DFT results

## YOF (R-3m, no. 166), Y-vacancy-assisted migration of Y-site Zr, rhombohedral, q = -2
HSE results
remark: In r2SCAN the search met a form with two or more host atoms on other elements' sites, 3.0 eV under the path's top
migration barrier (within the (0 0 1) plane): 3.04 eV
top of the highest hop in which the guest moves: 3.02 eV

## ErHP4O12 (P21/c, no. 14)
HSE results
remark: 4f levels left out
calculated band gap: 7.72 eV

## Ag9Zn2Ga (P4/mmm, no. 123)
r²SCAN results
quadrupole coupling size (Ga): 1.50 MHz
highest NQR line (Ga): 0.750 MHz

## CoSc7I12 (R-3)
r2SCAN+rVV10 results
gap slope with pressure: -63.7 meV/GPa
calculated gap slope with log volume: 1.46 eV
calculated least direct gap slope with log volume: 1.26 eV
hydrostatic bulk modulus: 22.9 GPa

## LaZrTe3 (C2/m, no. 12)
r2SCAN+rVV10 results
calculated band gap: 0.00 eV

## rock-salt HfN (Fm-3m, no. 225)
vdW-DF3-opt1 results
density of states within about 0.2 eV of the Fermi level: 0.301 states/eV per atom
mean Fermi velocity: 10.96 10⁵ m/s

## BiInTe2 (R3m, no. 160), Te vacancy, 3a site at x = 0, y = 0, z = 0.59, growth conditions giving the lowest defect formation energy
r2SCAN+rVV10 with HSE06 band edges results
remark: further charges may be stable; The perfect crystal gains by a distortion that a defect or a carrier set off in another calculation, so it is probably unstable at 0 K, and these numbers are for the undistorted form
formation energy with Fermi level at valence band top (charge +2): 1.51 eV
formation energy with Fermi level at valence band top (charge +1): 1.41 eV
formation energy with Fermi level at valence band top (charge 0): 1.02 eV

## La7NiPt4 (Cm, no. 8)
r²SCAN results
elastic constant (C46): 0.7 GPa

## Ti3GaB4 (Pmmm, no. 47)
r²SCAN results
mean Bader charge (Ti): 1.41 e
mean Bader charge (Ga): -0.59 e
mean Bader charge (B): -0.91 e

## C14H10N2O (P-1)
r2SCAN+rVV10 shifted to the HSE06 gap results
onset of direct absorption at 1 per μm: 3.69 eV
calculated onset above band gap: 0.03 eV
onset of direct absorption at 10 per μm: 3.71 eV
direct absorption at 589 nm: 0.00 per μm
efficiency of an ideal solar cell 0.5 μm thick by direct absorption: 0.6 %

## C12H20Cl2PdS2 (P-1, no. 2)
r2SCAN+rVV10 results
electrons per atom (filled shells, Pd 4d): 8.9
band centre from the valence band top (filled shells, Pd 4d): -1.79 eV
electrons per atom (filled shells, C 2p): 3.2
electrons per atom (filled shells, H 1s): 0.7
band centre from the valence band top (filled shells, H 1s): -5.28 eV
electrons per atom (filled shells, S 3p): 3.9

## ordered In0.6Al0.4P0.8Sb0.2 (R3m, no. 160), +1.5% (0001) biaxial strain
PET-OMAD-S (machine-learned potential) results
volume: 25.3 Å³ per atom

## ordered Cd0.5Zn0.5Se0.5Te0.5 (I212121, no. 24), at 2 gigapascals
r²SCAN results
lowest optical phonon at the zone centre (negative if imaginary): 42.17 cm⁻¹

## CaTaGe (P4/nmm, no. 129), neutral Ta vacancy, 24-atom supercell
optB88-vdW results
density of states within about 0.4 eV of the Fermi level: 0.699 states/eV per atom

## AlCrGeO6 (P42nm, no. 102)
r2SCAN+U results
remark: without LO-TO splitting
top optical phonon: 801 cm⁻¹

## CuAlTeS (Cc, no. 9), Mg-on-Al substitution, at the allowed chemical potentials that minimize its formation energy
r2SCAN with HSE06 band edges results
formation energy with Fermi level in mid gap: 0.05 eV